Calculated properties

Compound & Space group & Case & Method & Enthalpy of formation [eV/atom] \\
\hline
BNbNi & Pnma, orthorhombic & - & DFT (PBE) & -0.6 \\
SbSnTe & P-3m1, trigonal & - & r2SCAN meta-GGA & -0.2 \\
Pb2SSe2Sn2Te & P4/mmm, tetragonal & SL with (m, n) = (1, 1) & PET-OMat-S (machine-learned potential) & -0.4 \\
CePbRu & P4/nmm, tetragonal & - & r2SCAN meta-GGA & -0.5 \\